First-principles data

Within r2SCAN, hexagonal MnPtGa (space group P63/mmc, no. 194) is found to have an isochoric heat capacity (50 K) of 27.6 J/(mol K), an isochoric heat capacity (100 K) of 52.5 J/(mol K), an isochoric heat capacity (200 K) of 67.5 J/(mol K), an isochoric heat capacity (298 K) of 71.4 J/(mol K), an isochoric heat capacity (600 K) of 74.1 J/(mol K) and an isochoric heat capacity (1000 K) of 74.4 J/(mol K).
Within PBEsol+DMFT, tetragonal MnFeS2 (space group P-4m2, no. 115) (biaxially strained by -1% in the (001) plane) (remark: not the ground state) is found to have an electronic heat capacity coefficient γ of 41.64 mJ/(mol K²).